Calculated properties

a-Sn0.15As0.5Sb0.05Te0.3 was studied in r2SCAN+rVV10 (remark: a learned potential made the glass), where its density ρ equals 5.57 g/cc.
Co1 Fe1 O5 P1(100) surface in Pnma (top layer O, then Fe) was studied in r2SCAN+U, where its γ_surf equals 1.39 J/m^2.